Calculated properties

Ru4Mn4Ti4Zr3Hf in #215 was studied in PBEsol (remark: another spin order may be lower), where its magnetic moment equals 0.99 μB/formula unit.

Within r2SCAN, Ti2Ba2O5 in #123 is found to have a total spin moment of 0.00 μB per formula unit.

MoWTa in #42 was studied in r2SCAN, where its magnetic moment per formula unit equals 0.00 μB.

Cu4AuU in #216 was studied in HSE06 (remark: other calculations of this phase find no net moment), where its magnetic moment equals 1.90 μB per formula unit.

Rb2Ge2O3 in #199 was studied in r2SCAN, where its total spin moment equals 0.00 μB per formula unit.

Within r2SCAN, SnEu3O in #221 is found to have a M_tot of 21.01 μB per formula unit.

RaBaF4 in R-3m was studied in r2SCAN, where its net moment m per formula unit equals 0.00 μ_B.

Within r2SCAN, OsCaF6 in #166 (remark: another spin order may be lower) is found to have a total magnetic moment per formula unit of 2.0 μB.

Within r2SCAN, Sc6As5S in #12 is found to have a total magnetic moment per formula unit of 0.00 μB.

Within HSE06+D3, Ga12TeS11 in #1 is found to have a total magnetic moment of 0.00 μB per formula unit.

Within HLE17, Cr2Sr3N8 in #166 (remark: another spin order may be lower) is found to have a total spin moment of 6.00 μB/formula unit.

MgCeN2 in #166 was studied in r2SCAN, where its total magnetic moment equals 0.00 μB per formula unit.

PdCa6Si2 in #189 was studied in r2SCAN, where its total spin moment equals 0.28 μB/formula unit.

Within v2-sregTM, Ni6Pd4Co3Fe in #6 (remark: another spin order may be lower) is found to have a net magnetic moment of 13.87 μB/formula unit.

Pt2USi2 in #139 was studied in optB88-vdW+SOC, where its net moment m per formula unit equals 0.00 μ_B.

VCr6MnTe12 in #149 was studied in r2SCAN, where its magnetic moment per formula unit equals 24.22 μB.